Calculated properties

Within r²SCAN, CoNi2Ir3 (C2/m) is found to have a Co 3d partial density of states at the Fermi level per eV per Co atom of 1.01, a Ni 3d partial density of states at the Fermi level per eV per Ni atom of 0.91 and an Ir 5d partial density of states at the Fermi level per eV per Ir atom of 0.96.
Within r²SCAN, LaNi3Ga2 (P6/mmm) is found to have a La 5d partial density of states at the Fermi level per eV per La atom of 0.74, a La 4f partial density of states at the Fermi level per eV per La atom of 0.052, a Ni 3d partial density of states at the Fermi level per eV per Ni atom of 0.48, a Ga 4s partial density of states at the Fermi level per eV per Ga atom of 0.040 and a Ga 4p partial density of states at the Fermi level per eV per Ga atom of 0.26.
Within r²SCAN, Zr4InGe (P4/mcc, #124) is found to have a Zr 4d partial density of states at the Fermi level per eV per Zr atom of 0.90, an In 5s partial density of states at the Fermi level per eV per In atom of 0.020, an In 5p partial density of states at the Fermi level per eV per In atom of 0.36, a Ge 4s partial density of states at the Fermi level per eV per Ge atom of 0.011 and a Ge 4p partial density of states at the Fermi level per eV per Ge atom of 0.15.
Within r²SCAN+rVV10, Cs2Ce2PuS6 (C2/m, #12) is found to have a Ce 5d partial density of states at the Fermi level per eV per Ce atom of 0.008, a Ce 4f partial density of states at the Fermi level per eV per Ce atom of 4.90, a Pu 6d partial density of states at the Fermi level per eV per Pu atom of 0.010, a Pu 5f partial density of states at the Fermi level per eV per Pu atom of 2.57 and a S 3p partial density of states at the Fermi level per eV per S atom of 0.011.